Al2VO5 (Cmcm, #63)
functional: GW (G₀W₀@r²SCAN)
distance between the two spins' valence tops: 2.70 eV
distance between the two spins' conduction bottoms: 0.84 eV
quasiparticle weight at valence top: 0.68
quasiparticle weight at conduction bottom: 0.68